Simulation summary

At the linear response in PBEsol level, TiNbCN (space group P4/mmm, #123) shows an electron-phonon coupling constant λ of 0.76.

At the rev-vdW-DF2 level, SnIBr (space group P2₁/c, #14) shows a heat of formation of -0.65 eV per atom.

According to r2SCAN, Rb₄Ti₄Si₃O₁₆ (space group P4̄3m, #215) has a crystal density of 3.24 g/cm^3 and a cohesive energy Ec of 5.94 eV per atom.

According to r2SCAN, V6PdHg (space group Pm-3) has a crystal density of 8.69 g/cm^3, an energy relative to competing phases of 105 meV per atom, a cohesive energy Ec of 4.07 eV per atom and a DOS at EF of 1.15 per eV per atom.

According to PBEsol, fcc Pt has a ΘD (elastic) of 240.0 K. As measured, Pt (Fm-3m) has a Debye temperature of 240 K (low-temperature value).

According to r2SCAN, RhAuBi₂ (space group P3̄m1, #164) has a volume per atom of 23.4 Å³/atom.

At the r2SCAN level, the neutral point defect Sb_{Ga} in zinc-blende GaSb (supercell of 32 atoms) (remark: doubtful: the moment doesn't fit the electron count, so bands are partly filled on this k-mesh) shows a theoretical HOMO-LUMO energy gap ΔEHL of 0.000 eV.

According to PBE, Re₃As₇ (space group Im3̄m, #229) has a crystal density of 10.38 g/cm^3, an energy relative to competing phases of -14 meV per atom, a cohesive energy Ec of 4.49 eV per atom and a DOS at EF of 0.67 per eV per atom.